## Bi2(SeO3)2(SeO4) in C2/c, Cl on O's site, site 8f at 0.21 0.4 0.02, in equilibrium with the phases into which the crystal would decompose
r2SCAN with HSE06 band edges results
defect formation energy at the valence band maximum (q = +1): 0.24 eV
defect formation energy at the valence band maximum (q = 0): 2.72 eV
defect formation energy at the valence band maximum (q = -1): 5.91 eV